First-principles data

O3-NaCoO₂ | LDA (VWN) | theoretical energy band gap: 0.76 eV
HfPdNi₂Si₄ (space group Pm), +1.2% uniaxial strain along [001] | mBEEF | theoretical energy band gap: 0.00 eV
CoGaSn (space group Ima2) | GGA-PBEsol | theoretical energy band gap: 0.00 eV
Na₃NpTi₂S₆ (space group C2/m) | HSE | theoretical energy band gap: 0.81 eV
KRb₅Ag₂Br₄ (space group C2/m), -1.5% uniaxial strain along [100] | RS-DDH | theoretical energy band gap: 3.28 eV
C₃H₅BrN₂O (space group P2₁/c) | r2SCAN+rVV10 | theoretical energy band gap: 4.23 eV
CsTlPb₂Cl₆ (space group R3) | TASK | theoretical energy band gap: 4.18 eV
Fe₂Pd₃Pt₂ (space group Cmmm) | HSE | theoretical energy band gap: 0.00 eV